Calculated properties

We ran Boltzmann equation in PET-MAD, on a structure that the potential relaxed and DFT didn't on Ga3MgGeN5 [C222_1] (temperature: 300) and found that its 4ph share of the total scattering rate of heat-carrying phonons at 300 K (phonon BTE with an ML potential) is 2.7 %, its thermal-conductivity-weighted median phonon mean free path at 300 K from the BTE with a machine-learning interatomic potential is 299.9 nm, its lattice thermal conductivity along the a axis at 300 K from the Boltzmann transport equation with a machine learning interatomic potential is 75.31 W/m·K, its lattice thermal conductivity along the b axis at 300 K from the Boltzmann transport equation with a machine-learning potential is 92.97 W/m·K and its lattice thermal conductivity along the c axis at 300 K (BTE, MLIP) is 95.09 W/m·K.